| formula | symmetry | theory | unit cell volume [Å³] | number of formula units Z |
|---|---|---|---|---|
| Re2WMoO12 | No. 99 | SevenNet-0 (machine-learned potential) | 226.3 | 1 |